Computed values

orthorhombic NaC2O2 (Immm) was studied in hybrid DFT (HSE06), where its calculated bandgap equals 3.63 eV.
Within DFT (r2SCAN), the (11-20) surface of IrPtAu2 (P-6m2) (4.1 Å film) is found to have a surface energy of 1.62 J/m2.
hexagonal PtLaSb (P6_3mc) was studied in hybrid DFT (HSE06), where its volume per atom equals 25.2 Å³ per atom.
Al incorporated on the Pt sublattice (AlPt) (site 3 of 3) in orthorhombic PdPt3Co4 (Pmmm) (doped with 16.7% aluminum) was studied in DFT (PBEsol), where its a-axis length equals 2.627 Å, its lattice constant b equals 5.264 Å, its unit cell dimension c equals 7.352 Å, its average of the 12 shortest interatomic distances from the doping site equals 2.615 Å and its atomic volume change ΔΩ/Ω0 equals -1.047 %.